Simulation summary

Formula; Space group; System; expt.; Functional; Remark; Bulk resistivity at room temperature [uOhm cm]
CrB-type strontium monogermanide; -; -; -; r2SCAN; -; 36.5
α-titanium; P63/mmc; -0.8% isotropic strain within the (0001) plane; unstrained Ti (α, hcp, P63/mmc): resistivity = 42 μΩ cm (293 K); r2SCAN; -; 43.8
WHfSi; P3m1; -; -; PBEsol; doubtful; 68.3
VMoC; P3m1; -; -; r2SCAN; -; 12.6
BePt2Sr2; Immm; -; -; PBEsol; -; 15.4
Sc3B4S; P-6m2; -; -; r2SCAN; -; 16.8
cubic niobium monocarbide; -; at 3 GPa; NbC (Fm-3m) at ambient pressure: resistivity = 51.1 μΩ cm (298 K); PBEsol; -; 17.1
Th2AuN2; I4/mmm; -; -; PBEsol; -; 23.6
delta-AuSn; P63/mmc; -; resistivity = 8 μΩ cm (298 K); PBEsol; -; 11.0
AlB2-type zirconium diboride; -; at 5 GPa; ZrB2 (AlB2 type, P6/mmm) at ambient pressure: resistivity = 9.2 μΩ cm (293 K); PBEsol; -; 4.5
NbTiN2; P-6m2; keeping the TiMoN2 lattice; -; PBEsol; -; 26.6
Ti2CN; P4/mmm; -; -; PBEsol; -; 14.0
beta-AgLi; Pm-3m; +1% isotropic strain within the (110) plane; -; PBEsol; -; 7.6
TaSiC2; P3m1; -; -; r2SCAN; -; 76.5
HfOs; Pm-3m; -; -; r2SCAN; -; 4.0
ZrNbC2; Pmmn; 2 + 2 superlattice; Zr0.5Nb0.5C (alloy, Fm-3m): resistivity = 68 μΩ cm (before irradiation); PBEsol; -; 23.3